With r2SCAN, we obtain for B2 FeRh in Pm-3m a total spin moment of 4.40 μB per formula unit.
With r2SCAN, we obtain for CaSc2O4 in Fd-3m a total spin moment of 0.00 μB per formula unit.
With r2SCAN, we obtain for AcMnAsO in P4/nmm a total magnetic moment per formula unit of 0.00 μB.
Calculations on La2Ni5C3 in P4/mbm with r2SCAN yield a magnetic moment of 0.00 μB per formula unit.
Calculations on UB4 in P4/mbm with revTPSS yield a net moment of 0.00 μB/formula unit.
With r2SCAN, we obtain for Co2Pt in P-3m1 a magnetic moment of 4.03 μB per formula unit.
Calculations on Co2CuAg in P3m1 with PBEsol (remark: another spin order may be lower) yield a total spin moment of 3.34 μB/formula unit.
With r2SCAN, we obtain for CaNiC in P4/mmm (remark: the magnetic order is undecided) a total magnetic moment of 0.00 μB per formula unit.
With r2SCAN, we obtain for YScTe2 in Pmma a magnetic moment of 0.00 μB/formula unit.
Calculations on K2CdCl2F2 in I4/mmm with r2SCAN yield a magnetic moment of 0.00 μB per formula unit.
Calculations on CsLaYCl7 in Cmcm with r2SCAN+rVV10 yield a net moment per formula unit of 0.00 μB.
Calculations on BS in R-3m with PBE yield a total magnetic moment of 0.00 μB per formula unit.
Calculations on UGe2 in Cmmm with r2SCAN yield a total magnetic moment of 0.00 μB/formula unit.
With PW91, we obtain for Fe3TlSe3 in P63/m (remark: another spin order may be lower) a magnetic moment per formula unit of 6.04 μB.
With r2SCAN+U, we obtain for YFe2O4 in P2_1/m a total spin moment per formula unit of 0.00 μB.
Calculations on TaVSe4 in P2/m with LDA (remark: another spin order may be lower) yield a magnetic moment of 1.01 μB/formula unit.